Calculations on the TiAl/InGaAs2(110) interface with r2SCAN with HSE06 band edges (remark: this method failed a lab check: a barrier's change between two contacts on one III–V crystal; this method failed a lab check: a barrier's change between two nitrides or other such compounds on Si or Ge) yield a hole barrier of 0.63 eV.